{"compound": "orthorhombic PtRh3", "space_group": "No. 65", "method": "DFT-PBEsol", "EPC constant λ": 0.396, "electronic mean free path ℓ at room temperature [nm]": 6.502}
{"compound": "C49-titanium disilicide", "method": "DFT-PBEsol", "EPC constant λ": 0.188, "electronic mean free path ℓ at room temperature [nm]": 14.09}
{"compound": "cubic PdPtZr6", "space_group": "No. 200", "method": "DFT-r2SCAN", "remark": "doubtful", "EPC constant λ": 1.197, "electronic mean free path ℓ at room temperature [nm]": 1.440}